DFT results

With G₀W₀@HSE06 with spin-orbit coupling, we obtain for Sb2Po2S (R-3m) (start: HSE06) a margin of the class by G0W0 of 0.55 eV, an inversion energy by G0W0 (negative if inverted) of -0.73 eV and a lasting inversion energy by G0W0 of -0.55 eV.

Calculations on BaSbAs2 (C2/m) (start: HSE06) with G₀W₀@HSE06 with spin-orbit coupling yield a margin of the class by G0W0 of 0.12 eV, an inversion energy by G0W0 (negative if inverted) of -0.12 eV and a lasting inversion energy by G0W0 of -0.12 eV.

Calculations on Bi2Ag2CaSr (P2_1/m) (start: HSE06) with G₀W₀@HSE06 with spin-orbit coupling yield a margin of the class by G0W0 of 0.47 eV, an inversion energy by G0W0 (negative if inverted) of -0.47 eV and a lasting inversion energy by G0W0 of -0.47 eV.